When BaMn2N2 (P-3m1) is calculated with DFT-r2SCAN, the crystal density is 6.20 g/cm³, the formation energy ΔEcp relative to the most competing phases is 111 meV/atom, the crystal binding energy relative to isolated atoms is 4.18 eV/atom and the electronic density of states at the Fermi level N(EF) is 0.25 per eV per atom.

We ran r2SCAN+rVV10 on Cs2KRhCl6 (Fm-3m) and found that its crystal density is 3.53 g/cm³, its formation energy ΔEcp relative to the most competing phases is -2 meV/atom and its crystal binding energy relative to isolated atoms is 3.44 eV/atom.

When LaIr2 (Fd-3m) is calculated with the RPA on formation and cohesion (on PBEsol's orbitals), the formation energy from exact exchange plus RPA correlation (EXX+RPA) is -0.66 eV/atom.

When ZrWSi (P3m1) is calculated with DFT-PBEsol, the C13 is 141.8 GPa, the C33 is 247.2 GPa, the C44 is 78.27 GPa, the polarization-averaged intraband plasma energy is 4.075 eV, the ωp (basal plane) is 4.427 eV and the Drude plasma frequency for light polarized along c is 3.259 eV.

When ThRu2P2 (I4/mmm) is calculated with DFT-r2SCAN, the crystal density is 9.99 g/cm³, the crystal binding energy relative to isolated atoms is 6.14 eV/atom and the electronic density of states at the Fermi level N(EF) is 0.488 per eV per atom.

When B3 aluminum monophosphide ([001], [110] shear strain component = +1.5%) is calculated with DFT-PBE, the calculated min. direct gap is 3.150 eV. Measurements on unstrained AlP (zincblende, F-43m) find a smallest direct gap of 3.62 eV (300 K, excitonic gap, photoluminescence).

We ran DFT-r2SCAN on Fe2CuGe (F-43m) and found that its magnetic moment per atom is 0.00 μB per atom.

We ran DFT-HSE06 on Ba2CuO2Br (R-3m) and found that its calculated energy gap is 3.87 eV.

We ran DFT-PBE on 1T-LiTiSe2 (P-3m1) and found that its calculated energy gap is 0.00 eV.

When Cd3MgZn2O6(10-10) surface (P31m) (d_slab = 15.2 Å) is calculated with MACE-MPA-0 (machine-learned potential), the surface energy σ is 0.56 J/m^2.

We ran DFT (LDA) on Li3P (P6/mmm) and found that its inverse absorption coefficient α⁻¹ at 30.4 nm from time-dependent density functional theory is 844.8 nm, its inverse absorption coefficient α⁻¹ at 58.4 nm from time-dependent density functional theory is 93.1 nm, its 30.4 nm reflectivity calculated with time-dependent DFT is 0.02 %, its 58.4 nm reflectivity calculated with time-dependent DFT is 1.1 % and its ratio of the absorption depth at 30.4 nm to that at 58.4 nm is 9.1.

We ran DFT-r2SCAN on TaNi2Zn (Fm-3m) and found that its bulk modulus is 209 GPa.

We ran DFT-r2SCAN on MoP2 (molybdenum diphosphide) (Cmc2_1) and found that its crystal density is 5.92 g/cm³, its formation energy ΔEcp relative to the most competing phases is -21 meV/atom, its crystal binding energy relative to isolated atoms is 4.69 eV/atom and its electronic density of states at the Fermi level N(EF) is 0.17 per eV per atom.

When TlCu3O4 (Fm-3m) is calculated with r2SCAN+rVV10, the average volume per atom is 12.3 Å^3/atom.

When a freestanding sheet of MnBi2Te4 (two monolayers in the same orientation, tellurium above bismuth) is calculated with r2SCAN+rVV10, the CBM depth below vacuum is 4.09 eV.

We ran DFT-PBEsol on VMoRuGa (F-43m) (wavelength: 633, thickness: 10) and found that its volume-normalized absorption cross-section of a small spherical particle in water, averaged over λ = 700–1350 nm is 3.4 μm² per μm³ and its avg. imaginary dielectric constant from band-to-band transitions (800–2500 nm) is 37.5.